CsBrO3 (cesium bromate) in R3m, negative charge carriers (e⁻)
functional: HSE06 with spin–orbit coupling
Seebeck coefficient at 900 K (doping 1e+18 per cm³): -679 μV/K
Seebeck coefficient at 900 K (doping 1e+19 per cm³): -482 μV/K
Seebeck coefficient at 900 K (doping 1e+20 per cm³): -292 μV/K
Seebeck coefficient at 900 K (doping 1e+21 per cm³): -140 μV/K

a-SiNO (atomic ratio Si:N:O = 40:40:20), substitutional Br impurity at the O site (Br_O)
functional: HSE06
remark: this method failed its lab check in oxides; a learned potential made the glass
standard deviation over sites of the transition level above valence band (+1/0): 0.70 eV
standard deviation over sites of the transition level above valence band (0/-1): 0.78 eV
standard deviation over sites of the transition level above valence band (+1/-1): 0.68 eV

Co3GaGe2 in P6/mmm
functional: r²SCAN
quadrupole coupling size (Ga): 95.5 MHz
highest NQR line (Ga): 47.7 MHz
field gradient Vzz (Ge): -15.5 ×10²¹ V/m²
field gradient's asymmetry (Ge): 0.02
quadrupole coupling size (Ge): 73.3 MHz
highest NQR line (Ge): 12.2 MHz

Ta2Fe3Ge in P6_3/mmc, double counting: fixed, bands: pbesol, kelvin: 600
functional: PBEsol+DMFT at 600 K with a fixed double counting
magnetic ions' share of the states at the poorer edge of the gap by DMFT, taken as 0 if there is no gap or a wide band sets it: 0.00 %

Mg3HgZn4Se8 in P3m1, -3% biaxial strain in the (0001) plane, other dimensions held
functional: BEEF-vdW
energy relative to the unstrained cell: 17.62 meV/atom
mean in-plane stress, positive in tension: -3.731 GPa

LaN (100)/SrO (100)
functional: r2SCAN+rVV10
work of separation: 1.43 J/m²
shortest distance across: 2.65 Å
interface dipole: 1.04 eV

HfMnAu4 in C2/m, +1.5% shear strain between [010] and [100]
functional: HISS
calculated band gap: 0.00 eV

ZnBeSe2 in I-42d
functional: r²SCAN
distance to the next valence band: 0.00 eV